Ba₃In₂As₄ (#12), calculated at 300 K; r2SCAN+rVV10; lattice thermal conductivity along the a axis within a single 100 nm grain 0.70 W/(m K); single-grain lattice thermal conductivity κl (b axis, 100 nm grain) 2.1 W/(m K); grain-interior phonon thermal conductivity parallel to c at 100 nm grain size 0.74 W/(m K)
GdYV2O8 (I-4m2), at 300 K; r2SCAN; lattice thermal conductivity along the a axis within a single 100 nm grain 4.9 W/(m K); single-grain lattice thermal conductivity κl (b axis, 100 nm grain) 4.9 W/(m K); grain-interior phonon thermal conductivity parallel to c at 100 nm grain size 6.2 W/(m K)